Calculated properties

Formula; Functional; Remark; Result
amorphous Si34.8B4.1Ba2.5O18.7N39.8; r²SCAN+rVV10; a learned potential made the glass; "harmonic heat capacity (500 K) 0.866 J/(g K); harmonic heat capacity (600 K) 0.928 J/(g K)"
amorphous Al32.1Hf5.5Zr4.6O36.4N21.4; r²SCAN+rVV10; a learned potential made the glass; "harmonic heat capacity (500 K) 0.668 J/(g K); harmonic heat capacity (600 K) 0.701 J/(g K)"
amorphous cobalt-boron-carbon (66 at.% Co, 28 at.% B and 6 at.% C); r²SCAN; a learned potential made the glass; "harmonic heat capacity (500 K) 0.538 J/(g K); harmonic heat capacity (600 K) 0.551 J/(g K)"
amorphous Ta-Bi-O (cation ratio Ta:Bi = 61:39); r²SCAN+rVV10; a learned potential made the glass; "harmonic heat capacity (100 K) 0.128 J/(g K); harmonic heat capacity (150 K) 0.177 J/(g K); harmonic heat capacity (200 K) 0.216 J/(g K); harmonic heat capacity (250 K) 0.244 J/(g K); harmonic heat capacity (300 K) 0.265 J/(g K); harmonic heat capacity (400 K) 0.292 J/(g K)"
amorphous (Ti0.83Zr0.17)O2; r²SCAN+rVV10; a learned potential made the glass; "harmonic heat capacity (100 K) 0.220 J/(g K); harmonic heat capacity (150 K) 0.363 J/(g K); harmonic heat capacity (200 K) 0.478 J/(g K); harmonic heat capacity (250 K) 0.564 J/(g K); harmonic heat capacity (300 K) 0.627 J/(g K); harmonic heat capacity (400 K) 0.709 J/(g K)"
amorphous Ge-Ta-Zr-Te-O (cation ratio Ge:Ta:Zr:Te = 59:31:5:5); r²SCAN+rVV10; a learned potential made the glass; "harmonic heat capacity (100 K) 0.169 J/(g K); harmonic heat capacity (150 K) 0.247 J/(g K); harmonic heat capacity (200 K) 0.308 J/(g K); harmonic heat capacity (250 K) 0.355 J/(g K); harmonic heat capacity (300 K) 0.391 J/(g K); harmonic heat capacity (400 K) 0.441 J/(g K)"
amorphous iron-cobalt-boron-phosphorus (51 at.% Fe, 18 at.% Co, 8 at.% B and 23 at.% P); r²SCAN; a learned potential made the glass; "harmonic heat capacity (500 K) 0.503 J/(g K); harmonic heat capacity (600 K) 0.510 J/(g K)"
amorphous titanium-aluminum-boron (69 at.% Ti, 25 at.% Al and 6 at.% B); r²SCAN; "a learned potential made the glass; some cells are partly ordered"; "harmonic heat capacity (500 K) 0.590 J/(g K); harmonic heat capacity (600 K) 0.598 J/(g K)"
amorphous iron-tungsten-manganese-boron (45 at.% Fe, 14 at.% W, 12 at.% Mn and 29 at.% B); r²SCAN; a learned potential made the glass; "harmonic heat capacity (500 K) 0.380 J/(g K); harmonic heat capacity (600 K) 0.388 J/(g K)"
amorphous Fe67B20Hf13; r²SCAN; a learned potential made the glass; "harmonic heat capacity (500 K) 0.375 J/(g K); harmonic heat capacity (600 K) 0.382 J/(g K)"
amorphous IGTO (Sn:Ga:In = 34:33:33); r²SCAN+rVV10; a learned potential made the glass; "harmonic heat capacity (500 K) 0.465 J/(g K); harmonic heat capacity (600 K) 0.481 J/(g K)"
amorphous Si26.4Al13O37.6N23.1; r²SCAN+rVV10; a learned potential made the glass; "harmonic heat capacity (100 K) 0.210 J/(g K); harmonic heat capacity (150 K) 0.368 J/(g K); harmonic heat capacity (200 K) 0.510 J/(g K); harmonic heat capacity (250 K) 0.630 J/(g K); harmonic heat capacity (300 K) 0.731 J/(g K); harmonic heat capacity (400 K) 0.880 J/(g K)"
amorphous iron-cobalt-niobium (53 at.% Fe, 36 at.% Co and 11 at.% Nb); r²SCAN; "a learned potential made the glass; some cells are partly ordered"; "harmonic heat capacity (100 K) 0.227 J/(g K); harmonic heat capacity (150 K) 0.305 J/(g K); harmonic heat capacity (200 K) 0.344 J/(g K); harmonic heat capacity (250 K) 0.365 J/(g K); harmonic heat capacity (300 K) 0.377 J/(g K); harmonic heat capacity (400 K) 0.390 J/(g K)"
amorphous W50N39Si11; r²SCAN; a learned potential made the glass; "harmonic heat capacity (100 K) 0.0998 J/(g K); harmonic heat capacity (150 K) 0.135 J/(g K); harmonic heat capacity (200 K) 0.161 J/(g K); harmonic heat capacity (250 K) 0.181 J/(g K); harmonic heat capacity (300 K) 0.195 J/(g K); harmonic heat capacity (400 K) 0.214 J/(g K)"
amorphous germanium-antimony-tellurium (7 at.% Ge, 35 at.% Sb and 58 at.% Te); r²SCAN+rVV10; a learned potential made the glass; "harmonic heat capacity (100 K) 0.172 J/(g K); harmonic heat capacity (150 K) 0.189 J/(g K); harmonic heat capacity (200 K) 0.195 J/(g K); harmonic heat capacity (250 K) 0.199 J/(g K); harmonic heat capacity (300 K) 0.200 J/(g K); harmonic heat capacity (400 K) 0.202 J/(g K)"
amorphous Fe7CoB2; r²SCAN; a learned potential made the glass; "harmonic heat capacity (100 K) 0.228 J/(g K); harmonic heat capacity (150 K) 0.330 J/(g K); harmonic heat capacity (200 K) 0.391 J/(g K); harmonic heat capacity (250 K) 0.430 J/(g K); harmonic heat capacity (300 K) 0.455 J/(g K); harmonic heat capacity (400 K) 0.484 J/(g K)"
amorphous Si94Zr6 oxynitride with 93% N; r²SCAN+rVV10; a learned potential made the glass; "harmonic heat capacity (100 K) 0.153 J/(g K); harmonic heat capacity (150 K) 0.293 J/(g K); harmonic heat capacity (200 K) 0.426 J/(g K); harmonic heat capacity (250 K) 0.543 J/(g K); harmonic heat capacity (300 K) 0.643 J/(g K); harmonic heat capacity (400 K) 0.792 J/(g K)"
amorphous germanium-silicon-tellurium-selenium (11 at.% Ge, 5 at.% Si, 68 at.% Te and 16 at.% Se); r²SCAN+rVV10; a learned potential made the glass; "harmonic heat capacity (500 K) 0.226 J/(g K); harmonic heat capacity (600 K) 0.227 J/(g K)"
amorphous Zn-Ge-W-Al-O (cation ratio Zn:Ge:W:Al = 50:28:17:5); r²SCAN+rVV10; a learned potential made the glass; "harmonic heat capacity (500 K) 0.520 J/(g K); harmonic heat capacity (600 K) 0.539 J/(g K)"
amorphous cobalt-titanium-boron (66 at.% Co, 12 at.% Ti and 22 at.% B); r²SCAN; a learned potential made the glass; "harmonic heat capacity (100 K) 0.226 J/(g K); harmonic heat capacity (150 K) 0.324 J/(g K); harmonic heat capacity (200 K) 0.385 J/(g K); harmonic heat capacity (250 K) 0.424 J/(g K); harmonic heat capacity (300 K) 0.450 J/(g K); harmonic heat capacity (400 K) 0.480 J/(g K)"
amorphous Si51B27Ca22 oxide; r²SCAN+rVV10; a learned potential made the glass; "harmonic heat capacity (500 K) 0.988 J/(g K); harmonic heat capacity (600 K) 1.05 J/(g K)"
amorphous IGTO (In:Sn:Ga = 64:29:7); r²SCAN+rVV10; a learned potential made the glass; "harmonic heat capacity (100 K) 0.164 J/(g K); harmonic heat capacity (150 K) 0.239 J/(g K); harmonic heat capacity (200 K) 0.297 J/(g K); harmonic heat capacity (250 K) 0.339 J/(g K); harmonic heat capacity (300 K) 0.369 J/(g K); harmonic heat capacity (400 K) 0.408 J/(g K)"
amorphous Al29.6B14.6O34.6N21.2; r²SCAN+rVV10; a learned potential made the glass; "harmonic heat capacity (500 K) 1.08 J/(g K); harmonic heat capacity (600 K) 1.15 J/(g K)"
amorphous AsS3; r²SCAN+rVV10; a learned potential made the glass; "harmonic heat capacity (100 K) 0.315 J/(g K); harmonic heat capacity (150 K) 0.404 J/(g K); harmonic heat capacity (200 K) 0.461 J/(g K); harmonic heat capacity (250 K) 0.496 J/(g K); harmonic heat capacity (300 K) 0.519 J/(g K); harmonic heat capacity (400 K) 0.544 J/(g K)"
amorphous W53Y47; r²SCAN; "a learned potential made the glass; the alloy has partly unmixed"; "harmonic heat capacity (100 K) 0.138 J/(g K); harmonic heat capacity (150 K) 0.159 J/(g K); harmonic heat capacity (200 K) 0.167 J/(g K); harmonic heat capacity (250 K) 0.171 J/(g K); harmonic heat capacity (300 K) 0.174 J/(g K); harmonic heat capacity (400 K) 0.176 J/(g K)"
amorphous Si61B30Zr9 oxide; r²SCAN+rVV10; a learned potential made the glass; "harmonic heat capacity (500 K) 0.936 J/(g K); harmonic heat capacity (600 K) 1.00 J/(g K)"
amorphous Hf19.6Si9.4Al5.9O61.1N3.9; r²SCAN+rVV10; a learned potential made the glass; "harmonic heat capacity (100 K) 0.135 J/(g K); harmonic heat capacity (150 K) 0.206 J/(g K); harmonic heat capacity (200 K) 0.265 J/(g K); harmonic heat capacity (250 K) 0.312 J/(g K); harmonic heat capacity (300 K) 0.348 J/(g K); harmonic heat capacity (400 K) 0.398 J/(g K)"
amorphous Y-Sc-Zr-Hf-O (cation ratio Y:Sc:Zr:Hf = 63:21:9:7); r²SCAN+rVV10; a learned potential made the glass; "harmonic heat capacity (100 K) 0.184 J/(g K); harmonic heat capacity (150 K) 0.288 J/(g K); harmonic heat capacity (200 K) 0.365 J/(g K); harmonic heat capacity (250 K) 0.419 J/(g K); harmonic heat capacity (300 K) 0.456 J/(g K); harmonic heat capacity (400 K) 0.502 J/(g K)"
amorphous iron-titanium-phosphorus (74 at.% Fe, 10 at.% Ti and 16 at.% P); r²SCAN; a learned potential made the glass; "harmonic heat capacity (500 K) 0.471 J/(g K); harmonic heat capacity (600 K) 0.476 J/(g K)"
amorphous germanium-arsenic-selenium (13 at.% Ge, 38 at.% As and 49 at.% Se); r²SCAN+rVV10; a learned potential made the glass; "harmonic heat capacity (100 K) 0.220 J/(g K); harmonic heat capacity (150 K) 0.266 J/(g K); harmonic heat capacity (200 K) 0.289 J/(g K); harmonic heat capacity (250 K) 0.301 J/(g K); harmonic heat capacity (300 K) 0.308 J/(g K); harmonic heat capacity (400 K) 0.315 J/(g K)"
amorphous As43S40Se17; r²SCAN+rVV10; a learned potential made the glass; "harmonic heat capacity (500 K) 0.413 J/(g K); harmonic heat capacity (600 K) 0.417 J/(g K)"
amorphous germanium-selenium (23 at.% Ge and 77 at.% Se); r²SCAN+rVV10; a learned potential made the glass; "harmonic heat capacity (500 K) 0.315 J/(g K); harmonic heat capacity (600 K) 0.317 J/(g K)"